First-principles data

At the PET-OMAD-S (machine-learned potential) level, InAg8Te6 [P1] (middle pair) (remark: doubtful: the cells may differ in a second way, such as a distortion that only some of them made, so their differences needn't come from the stated change) shows an interaction energy of the pair (negative for attraction) of -0.330 eV. According to r²SCAN+SOC, La6Au3Cd2Cu10Sn9 [P2] (far pair) (remark: doubtful: it includes the strain energy of another functional's geometry) has an interaction energy of the pair (negative for attraction) of 0.074 eV. According to DFT (PBEsol), CdAg5Al10 [Imm2] (middle pair) (remark: doubtful: the cells may differ in a second way, such as a distortion that only some of them made, so their differences needn't come from the stated change) has an interaction energy of the pair (negative for attraction) of -0.042 eV. According to DFT (r2SCAN), Al11RhO18 [P-1] (far pair) has an interaction energy of the pair (negative for attraction) of -0.061 eV. At the PET-MAD-S 1.6 (machine-learned potential) level, Hg7ZnAsTe7 [Cm] (far pair) (remark: doubtful: the cell, or its vacuum, may be too small for this result) shows an interaction energy of the pair (negative for attraction) of 0.097 eV. According to DFT (PBEsol), Mg4Sc4Sn4PN11 [P1] (close pair) (remark: doubtful: the reference from which the result counts may be unsound) has an interaction energy of the pair (negative for attraction) of 0.091 eV. At the r²SCAN+rVV10 level, Na4Ca2Ge2ICl11 [P1] (close pair) shows an interaction energy of the pair (negative for attraction) of 0.009 eV. At the DFT (r2SCAN) level, Be7FeCu8 [Cmmm] (middle pair) (remark: doubtful) shows an interaction energy of the pair (negative for attraction) of -0.066 eV. According to hybrid DFT (HSE06), Ru2Zn11In [C2] (far pair) (remark: doubtful: it includes the strain energy of another functional's geometry) has an interaction energy of the pair (negative for attraction) of -0.015 eV.